First-principles data

r2SCAN+U gives the Ti 2p3/2 core level of orthorhombic GdTiO3 a binding energy relative to the valence band maximum of 456.76 eV. r2SCAN+rVV10 gives melt-quenched amorphous Si0.53Ba0.38Y0.09Ox (remark: a learned potential made the glass) a material density of 4.064 g cm⁻³, an E-modulus of 57.812 GPa, an average cation coordination number of 5.641, an average nearest-neighbor bond length of 2.312 Å and a formation energy per atom (E_form) of -3.243 eV per atom.